DFT results

Crystal	Space group	Theory	Result
iridium silicide (Ir<sub>2</sub>Si)	Fm-3m	DFT-r2SCAN	cell volume V (12 atoms) 177.5 Å³
BaCuGa<sub>3</sub> intermetallic	I4mm	DFT-PBEsol	conventional cell volume 206.2 Å³; number of formula units Z 2